When Na2Cs2STe [P4mm] is calculated with GGA-PBEsol, the mean electron effective mass is 0.24 electron masses.
We ran r²SCAN+rVV10 on indium telluride (In2Te) [Cmcm] and found that its volume is 29.9 Å³ per atom.
We ran r2SCAN meta-GGA on Pd6GeSb2 [P-62m] and found that its quadrupole coupling size (Sb) is 167 MHz and its highest NQR line (Sb) is 50.0 MHz.
When a Ti monovacancy in TiSrSiO5 [C2/c] (in the growth that favours it most) is calculated with r²SCAN with HSE06 band edges (remark: further charges may be stable), the formation energy with Fermi level in mid gap is 5.61 eV.
When CTGS (TaGa3Ca3Si2O14) is calculated with r2SCAN meta-GGA, the rms displacement at 298 K (Si, c) is 0.076 Å, the rms displacement at 298 K (Si, perpendicular to c) is 0.081 Å, the rms displacement at 298 K (O, c) is 0.096 Å and the rms displacement at 298 K (O, perpendicular to c) is 0.109 Å.
We ran PET-MAD-S 1.6 (machine-learned potential) on intermetallic Ti6PdSn [Pm-3] and found that its longitudinal speed of sound in a polycrystal is 5.403 km/s, its transverse speed of sound in a polycrystal is 2.827 km/s and its elastic Debye temperature is 367.3 K.
We ran r2SCAN meta-GGA on gadolinium indium oxide (GdInO3) [P63cm] (at 600 K) and found that its median free path (heat carriers) is 56 nm, its median speed (heat carriers) is 2.8 km/s and its median lifetime (heat carriers) is 15 ps.
When intermetallic Hf6Al7 [R-3m] is calculated with r2SCAN meta-GGA, the bulk modulus is 125 GPa.